Computed values

rhombohedral CaAlC [No. 166] by r²SCAN+rVV10 → colour CIELAB (L*) 53, colour CIELAB (a*) 4, colour CIELAB (b*) -3, colour CIELAB (C*) 4
LaPd3PtB [P6/mmm] by r²SCAN → colour CIELAB (L*) 79, colour CIELAB (a*) 1, colour CIELAB (b*) 2, colour CIELAB (C*) 2
orthorhombic LaOsRhB2 [No. 22] by r²SCAN → colour CIELAB (L*) 75, colour CIELAB (a*) 0.00, colour CIELAB (b*) 0.00, colour CIELAB (C*) 0.00
BaRuZnGa2 [P4/mmm] by r²SCAN → colour CIELAB (L*) 70, colour CIELAB (a*) 0.00, colour CIELAB (b*) -3, colour CIELAB (C*) 3